DFT results

Formula & Symmetry & Functional & Result \\
\hline
Li$_3$Pd$_4$Bi & I4/mmm, No. 139 & DFT (r2SCAN) & volume of the conventional unit cell 238.9 Å³; number of atoms in the cell 16 \\
L12 Pd$_3$Sn & - & vdW-DF2 & unit cell volume 73.25 Å³; number of atoms in the cell 4 \\